With DFT-r2SCAN, we obtain for rhombohedral Sc6WO12 [R-3] an αV/3 at 1000 K of 9.1 10⁻⁶/K and an αV/3 at 1300 K of 9.2 10⁻⁶/K.
Calculations on P212121 BeO2H2(101) on a R-3c Al2O3(0001) substrate with r2SCAN+rVV10 yield an ideal work of separation (W_sep) of 1.10 J/m2, a smallest cross-interface atomic separation of 1.76 Å and an interface dipole (ID) of -0.587 eV.
Calculations on hexagonal Nb6MnAl2 [P-62m] with DFT-r2SCAN yield a plasma frequency of 3.71 eV, a Fermi-surface rms average of vF of 3.48 ×10⁵ m/s, a ρ0 × λ of 13.2 ×10⁻¹⁶ Ω m², a smallest intraband plasma frequency of 2.23 eV, a Drude plasma energy (maximum over directions) of 5.59 eV and a product of bulk resistivity and mean free path (ρ0λ) along the optimal axis of 6.04 ×10⁻¹⁶ Ω m².
With DFT-r2SCAN, we obtain for RbNa3WO5 [C2/m] a SOC-corrected cohesive energy of 4.73 eV/atom.